## Rb₄Fe₂O₅ (rubidium iron oxide) (space group C2/c)
r²SCAN+U results
phonon entropy Sph(50 K): 54 J/(mol K)
phonon entropy Sph(100 K): 139 J/(mol K)
phonon entropy Sph(200 K): 265 J/(mol K)
phonon entropy Sph(298 K): 354 J/(mol K)
phonon entropy Sph(600 K): 531 J/(mol K)
phonon entropy Sph(1000 K): 668 J/(mol K)

## intermetallic Ca₃LaAl₈ (space group R3m)
r²SCAN results
E_above_hull: 4 meV per atom
E_coh: 3.65 eV per atom
DOS(EF): 0.42 per eV per atom
band value of the electronic specific heat coefficient: 11.9 mJ/(mol K²)
crystal density: 3.05 g/cm3

## intermetallic MgRhPtAl (space group F4̄3m)
r²SCAN results
E_above_hull: 66 meV per atom
E_coh: 5.08 eV per atom
DOS(EF): 0.43 per eV per atom
band value of the electronic specific heat coefficient: 4.08 mJ/(mol K²)
crystal density: 10.23 g/cm3
ΔHf (incl. SOC): -0.956 eV per atom

## intermetallic Ru₂PtAl₃ (space group P4/mmm), 10 GPa
PBEsol+DMFT results
Sommerfeld constant: 5.208 mJ/(mol K²)

## ScVSb (scandium vanadium antimonide) (space group Pnma)
r²SCAN results
E_above_hull: 104 meV per atom
E_coh: 4.39 eV per atom
DOS(EF): 0.50 per eV per atom
band value of the electronic specific heat coefficient: 3.54 mJ/(mol K²)
crystal density: 5.93 g/cm3
ΔHf (incl. SOC): -0.641 eV per atom

## intermetallic Sc₃RuPt₂ (space group P4/mmm), (110) facet, film thickness 4.6 Å
PBEsol+DMFT results
Sommerfeld constant: 7.764 mJ/(mol K²)

## La₂Ce₂C₂Br₅ (space group C2/m)
r²SCAN+rVV10 results
E_above_hull: 0.0 meV per atom
E_coh: 5.28 eV per atom
DOS(EF): 0.20 per eV per atom
band value of the electronic specific heat coefficient: 5.1 mJ/(mol K²)
crystal density: 5.58 g/cm3

## intermetallic HfZrRuCo (space group F4̄3m), (110) facet, film thickness 9.0 Å
PBEsol+DMFT results
Sommerfeld constant: 7.508 mJ/(mol K²)

## Pd (space group Fm-3m), -1.5% biaxial strain in the (111) plane
PBEsol+DMFT results
Sommerfeld constant: 6.337 mJ/(mol K²)
experimental value: unstrained Pd (Fm-3m): Sommerfeld coefficient 9.57 mJ/(mol K²)

## intermetallic TiFePt₁₄ (space group P4/mmm)
r²SCAN results
E_above_hull: 37 meV per atom
E_coh: 5.88 eV per atom
DOS(EF): 1.01 per eV per atom
band value of the electronic specific heat coefficient: 38.2 mJ/(mol K²)
crystal density: 19.51 g/cm3
ΔHf (incl. SOC): -0.308 eV per atom

## TaNbO4 (space group I41)
r²SCAN, harmonic results
upper-to-lower edge frequency ratio of the lowest phonon band gap (r2SCAN, 1 if no gap): 1.15
zero-point energy EZP from r2SCAN phonons: 67.4 meV per atom
r²SCAN-calculated S_vib at 298 K: 112.2 J/(mol K)

## BaV3O8 (space group P-1)
r²SCAN+U results
phonon entropy Sph(50 K): 25 J/(mol K)
phonon entropy Sph(100 K): 74 J/(mol K)
phonon entropy Sph(200 K): 172 J/(mol K)
phonon entropy Sph(298 K): 252 J/(mol K)
phonon entropy Sph(600 K): 427 J/(mol K)
phonon entropy Sph(1000 K): 571 J/(mol K)

## TiRh₂Pt₅BeSi (space group I4mm)
a learned potential, harmonic, on a structure that the potential relaxed and DFT didn't results
edge ratio ν_high/ν_low of the lowest-lying vibrational band gap predicted by an ML potential (1 for a gapless spectrum): 1.41
EZP (ML potential): 38.1 meV per atom
S_vib (298 K, MLIP): 306 J/(mol K)

## La₃Al₅S₁₂ (lanthanum aluminum sulfide) (space group Ia3̄d)
r²SCAN results
molar heat capacity at constant volume at 50 K: 86 J/(mol K)
molar heat capacity at constant volume at 100 K: 230 J/(mol K)
molar heat capacity at constant volume at 200 K: 384 J/(mol K)
molar heat capacity at constant volume at 298 K: 440 J/(mol K)
molar heat capacity at constant volume at 600 K: 482 J/(mol K)
molar heat capacity at constant volume at 1000 K: 492 J/(mol K)

## Hf2TaNbC4 (space group I4/mmm)
PBEsol+DMFT results
Sommerfeld constant: 5.760 mJ/(mol K²)

## Ta₄AlGe (tantalum aluminum germanide) (space group I422)
r²SCAN results
E_above_hull: 43 meV per atom
E_coh: 6.86 eV per atom
DOS(EF): 0.53 per eV per atom
band value of the electronic specific heat coefficient: 7.44 mJ/(mol K²)
crystal density: 13.53 g/cm3
ΔHf (incl. SOC): -0.330 eV per atom